| crystal | symmetry | method | result |
|---|---|---|---|
| zinc-blende aluminum monophosphide | - | DFT (LDA) | unit cell volume (Z = 4) 160.7 Å³; volume per atom 20.09 Å³ |
| Rb$_2$Te$_5$ | C2/m, #12 | DFT-HSE06 | cell volume V 568.6 Å³; number of atoms in the cell 14 |
| Pd2CuAl | I4/mmm | DFT (LDA) | unit-cell volume (8 atoms) 104.7 Å³ |
| UCoGa | P$\bar{6}$2m, #189 | SevenNet-l3i5 (machine-learned potential) | cell volume 149.4 Å³; number of atoms in the cell 9 |
| LaOsPO | P4/nmm, #129 | DFT-r2SCAN | unit cell volume (8 atoms) 140.0 Å³ |
| BaRh$_2$Sn$_2$ | P4/nmm, #129 | DFT-r2SCAN | conventional cell volume 233.3 Å³; number of atoms in the cell 10 |
| Ge$_4$SSe$_7$ | Pm, #6 | rev-vdW-DF2 | unit cell volume 275.8 Å³; number of formula units Z 1 |
| FeInO3 | R32 | DFT-r2SCAN | unit cell volume (hexagonal axes, 30 atoms) 341.9 Å³; volume per atom 11.40 Å³ |